DFT results

r2SCAN run on VAm6O12 (space group R-3) finished: net magnetic moment = 35.00 μB/formula unit
HSE06 run on LiNbO3-type zinc metatitanate finished: total magnetic moment = 0.00 μB/formula unit
r2SCAN run on D1a Ni4W finished: net magnetic moment = 0.00 μB/formula unit
r2SCAN run on VMnF4 (space group Cmmm) finished: total magnetic moment per formula unit = 2.00 μB
r²SCAN+U+rVV10 run on NiHgKCl6 (space group C2) finished: magnetic moment = 1.00 μB/formula unit
r²SCAN+rVV10 run on cubic antiperovskite AuCa3N finished: M_tot = 0.00 μB per formula unit
r2SCAN run on Zn2MnCs3F9 (space group P63/mmc) (remark: another spin order may be lower) finished: net magnetic moment = 5.00 μB per formula unit
r2SCAN run on CsCl-type iron monoaluminide (remark: other calculations of this phase find no net moment) finished: total magnetic moment per formula unit = 0.78 μB